DFT results

With r²SCAN, we obtain for NaO8Ta3 (space group #15) a mass density of 7.92 g/cm3, a formation energy with respect to competing phases of -1 meV per atom and an atomisation energy per atom of 7.00 eV atom⁻¹.
Calculations on orthorhombic calcium ferrate(IV) with r²SCAN yield a mass density of 4.53 g/cm3 and an electronic DOS g(E_F) of 0.06 per eV per atom.
Calculations on amorphous In70Ga30 oxide with r2SCAN+rVV10 (remark: a learned potential made the glass) yield a ρ of 6.40 g/cm3.
With r²SCAN, we obtain for Al4AsSb3 (space group #160) a mass density of 4.096 g/cm3, a mean nearest-neighbour distance of 2.591 Å, a unit cell dimension a of 4.281 Å, a c-axis length of 41.99 Å and an average of the 4 shortest interatomic distances from the Al site of 2.624 Å.
Calculations on Au5FGe3 (space group #12) with r²SCAN yield a mass density of 11.84 g/cm3, a formation energy with respect to competing phases of 84 meV per atom, an atomisation energy per atom of 3.57 eV atom⁻¹ and an electronic DOS g(E_F) of 0.29 per eV per atom.
Calculations on Cu2BeSnSe4 (space group I-4) with r²SCAN yield a mass density of 5.50 g/cm3, a formation energy with respect to competing phases of 19 meV per atom and an atomisation energy per atom of 3.60 eV atom⁻¹.
Calculations on O6PbSrTi2 (space group #107) with r²SCAN yield a mass density of 6.56 g/cm3, a formation energy with respect to competing phases of 8 meV per atom and an atomisation energy per atom of 6.08 eV atom⁻¹.
With r²SCAN, we obtain for Al3Nb2Os (space group #194) a mass density of 8.16 g/cm3, a formation energy with respect to competing phases of -15 meV per atom, an atomisation energy per atom of 5.80 eV atom⁻¹ and an electronic DOS g(E_F) of 0.56 per eV per atom.
Calculations on Co2Fe15Nd2 (space group #166) with r²SCAN yield a mass density of 7.74 g/cm3, a formation energy with respect to competing phases of 111 meV per atom and an electronic DOS g(E_F) of 0.64 per eV per atom.
With r2SCAN+rVV10, we obtain for a-Si0.43Ca0.39Al0.18O1.52 (remark: a learned potential made the glass) a ρ of 2.751 g/cm3, an E of 75.674 GPa, a mean coordination of the cations of 4.843, a bond length (mean) of 2.024 Å and a formation energy of -3.216 eV atom⁻¹.
With r²SCAN, we obtain for SnN2 (space group Pa-3) a mass density of 7.40 g/cm3, a formation energy with respect to competing phases of 358 meV per atom and an atomisation energy per atom of 3.93 eV atom⁻¹.
Calculations on CrMg2Zr (space group #129) (NM calculation) with r²SCAN yield a mass density of 4.12 g/cm3, an atomisation energy per atom of 3.03 eV atom⁻¹ and an electronic DOS g(E_F) of 0.523 per eV per atom.
Calculations on GeSSe (space group #14) with r²SCAN yield a mass density of 3.34 g/cm3 and a formation energy with respect to competing phases of 3 meV per atom. In the lab, GeSSe (α) shows a density of 4 g/cm³.
With GGA-PBEsol, we obtain for Cr2Al3SiC (space group Fd-3m) a mass density of 4.23 g/cm3, a formation energy with respect to competing phases of 496 meV per atom and an electronic DOS g(E_F) of 0.58 per eV per atom.
Calculations on At2Br5Cl (space group Cm) with rVV10 yield a mass density of 5.138 g/cm3, a mean nearest-neighbour distance of 2.731 Å, a unit cell dimension a of 9.435 Å, a b of 6.928 Å, a c-axis length of 8.456 Å and an interaxial angle β in the conventional cell of 91.09 °.
Calculations on BaBiBrO2 (space group #107) with r²SCAN yield a mass density of 6.658 g/cm3, a mean nearest-neighbour distance of 2.552 Å, a unit cell dimension a of 4.070 Å, a c-axis length of 13.80 Å and an average of the 20 shortest interatomic distances from the Br site of 3.862 Å.
With r2SCAN+rVV10, we obtain for a-Al0.66Y0.34O1.5 (remark: a learned potential made the glass) a ρ of 3.94 g/cm3.
Calculations on Pd2Si3 (space group #194) with r²SCAN yield a mass density of 6.27 g/cm3.
With r2SCAN+D4, we obtain for As4GeTe7 (space group #164) a mass density of 6.26 g/cm3 and a formation energy with respect to competing phases of 27 meV per atom.
With r2SCAN+U, we obtain for Fe4Mo3O15 (space group #146) a mass density of 3.36 g/cm3 and a formation energy with respect to competing phases of 98 meV per atom.
With r2SCAN+rVV10, we obtain for a-Zn0.72W0.15Sn0.13O1.43 (remark: a learned potential made the glass) a ρ of 6.305 g/cm3, an E of 94.2 GPa, a mean coordination of the cations of 4.81, a bond length (mean) of 1.989 Å and a formation energy of -1.78 eV atom⁻¹.
With r²SCAN, we obtain for Ni2Pt7 (space group #162) a mass density of 18.79 g/cm3, a formation energy with respect to competing phases of -3 meV per atom, an atomisation energy per atom of 5.55 eV atom⁻¹ and an electronic DOS g(E_F) of 0.65 per eV per atom.
Calculations on Co2Ge3Pt3 (space group #55) with r²SCAN yield a mass density of 12.82 g/cm3, a formation energy with respect to competing phases of 173 meV per atom, an atomisation energy per atom of 4.95 eV atom⁻¹ and an electronic DOS g(E_F) of 0.34 per eV per atom.
Calculations on MgMoN2 (space group #156) (P3m1 atomic arrangement with 25% mixed pairs) with r²SCAN yield a mass density of 6.216 g/cm3, a mean nearest-neighbour distance of 2.115 Å, a unit cell dimension a of 2.898 Å and a c-axis length of 21.78 Å.